{"formula": "LuRh2PtB", "sg": "P4/mmm", "xc": "PET-OMat-S (machine-learned potential)", "remark": "without LO-TO splitting", "maximum zone-center phonon frequency (no LO-TO splitting) [cm⁻¹]": 587}
{"formula": "Ta4AuSiC2", "sg": "P-6m2, hexagonal", "xc": "DFT-PBEsol", "remark": "without LO-TO splitting", "maximum zone-center phonon frequency (no LO-TO splitting) [cm⁻¹]": 669}
{"formula": "Hf4Au4InGa3", "sg": "P-43m, cubic", "case": "at 2 gigapascals", "xc": "PET-OMAD-S (machine-learned potential)", "remark": "without LO-TO splitting", "maximum zone-center phonon frequency (no LO-TO splitting) [cm⁻¹]": 200}
{"formula": "Zn2Al", "sg": "Cmmm, orthorhombic", "xc": "DFT-HSE06", "remark": "without LO-TO splitting", "maximum zone-center phonon frequency (no LO-TO splitting) [cm⁻¹]": 247}
{"formula": "Mn4Fe3Ni", "sg": "P4/mmm, tetragonal", "xc": "MACE-MPA-0 (machine-learned potential)", "remark": "without LO-TO splitting", "maximum zone-center phonon frequency (no LO-TO splitting) [cm⁻¹]": 221}
{"formula": "Na4Be4AsP3", "sg": "I4mm", "case": "at 6 GPa", "xc": "r2SCAN+D4", "remark": "without LO-TO splitting", "maximum zone-center phonon frequency (no LO-TO splitting) [cm⁻¹]": 627}
{"formula": "Mo3S4", "sg": "P-1, triclinic", "xc": "DFT-r2SCAN", "remark": "without LO-TO splitting", "maximum zone-center phonon frequency (no LO-TO splitting) [cm⁻¹]": 427}
{"formula": "beta-lutetium disilicate", "case": "under biaxial strain of -1.5% in the (100) plane", "xc": "DFT-PBEsol", "remark": "without LO-TO splitting", "maximum zone-center phonon frequency (no LO-TO splitting) [cm⁻¹]": 1074}
{"formula": "BaSrGa2Al2", "sg": "P4mm, tetragonal", "xc": "DFT-PBEsol", "remark": "without LO-TO splitting", "maximum zone-center phonon frequency (no LO-TO splitting) [cm⁻¹]": 270}
{"formula": "CrMn2Ru", "sg": "Fm-3m, cubic", "case": "keeping the CrMn2Ni lattice", "xc": "MACE-MPA-0 (machine-learned potential)", "remark": "without LO-TO splitting", "maximum zone-center phonon frequency (no LO-TO splitting) [cm⁻¹]": 220}
{"formula": "B20 PtAl", "case": "under biaxial strain of +1.6% in the (111) plane", "xc": "EAM (force field)", "remark": "without LO-TO splitting", "maximum zone-center phonon frequency (no LO-TO splitting) [cm⁻¹]": 306}
{"formula": "NdTiNbO6", "sg": "Pna2_1, orthorhombic", "xc": "r2SCANh", "remark": "without LO-TO splitting", "maximum zone-center phonon frequency (no LO-TO splitting) [cm⁻¹]": 874}